First-principles data

* Pd5Pt [Cmmm, #65]: r2SCAN shear modulus 58.3 GPa, Young's modulus 159 GPa, Poisson ratio 0.36, density 13.4 g/cm³, hydrostatic bulk modulus 196 GPa, universal anisotropy index 0.97
* SrPd6Al4 [P-6m2, #187]: r2SCAN shear modulus 50.5 GPa, Young's modulus 134 GPa, Poisson ratio 0.32, density 7.59 g/cm³, hydrostatic bulk modulus 127 GPa, universal anisotropy index 0.17
* parkerite-type Ni3Bi2S2: r2SCAN shear modulus 19.8 GPa, Young's modulus 54.0 GPa, Poisson ratio 0.37, density 8.48 g/cm³, hydrostatic bulk modulus 66.7 GPa, universal anisotropy index 0.87 [lab value: Ni3Bi2S2 (parkerite, Pmc21): density 8.4 g/cm³]
* CaLa2Rh2 [P4/mbm]: r2SCAN shear modulus 16.4 GPa, Young's modulus 45.4 GPa, Poisson ratio 0.38, density 6.87 g/cm³, hydrostatic bulk modulus 65.8 GPa, universal anisotropy index 0.49
* BaSiO3 [C2/c, #15]: r2SCAN shear modulus 33.7 GPa, Young's modulus 86.8 GPa, Poisson ratio 0.29, density 4.14 g/cm³, hydrostatic bulk modulus 66.9 GPa, universal anisotropy index 0.32 [lab value: BaSiO3 (orthorhombic, P212121): density 4.399 g/cm³ (298 K)]
* ordered HgSn0.5Ge0.5As2 [I-4, #82]: r2SCAN+rVV10 shear modulus 27.6 GPa, Young's modulus 71.9 GPa, Poisson ratio 0.30, density 6.98 g/cm³, hydrostatic bulk modulus 61.0 GPa, universal anisotropy index 0.76
* Ti2PtAl [P4/mmm]: r2SCAN shear modulus 58.8 GPa, Young's modulus 157 GPa, Poisson ratio 0.34, density 8.46 g/cm³, hydrostatic bulk modulus 159 GPa, universal anisotropy index 3.5
* Cs2Ba3Bi4 [Pnma, #62]: r2SCAN+rVV10 shear modulus 12 GPa, Young's modulus 31 GPa
* SmPt3B [P4mm, #99]: r2SCAN shear modulus 65.8 GPa, Young's modulus 177 GPa, Poisson ratio 0.35, density 15.4 g/cm³, hydrostatic bulk modulus 191 GPa, universal anisotropy index 0.51
* Cu2PdF6 [C2/c, #15]: r2SCAN shear modulus 12.9 GPa, Young's modulus 33.4 GPa, Poisson ratio 0.29, density 4.80 g/cm³, hydrostatic bulk modulus 15.4 GPa, universal anisotropy index 5.0
* TiTaWAl [P4mm, #99]: r2SCAN shear modulus 78.1 GPa, Young's modulus 204 GPa, Poisson ratio 0.31, density 11.1 g/cm³, hydrostatic bulk modulus 177 GPa, universal anisotropy index 0.14
* Ba4PbBi5 [C2/m, #12]: r2SCAN+rVV10 shear modulus 18 GPa, Young's modulus 46 GPa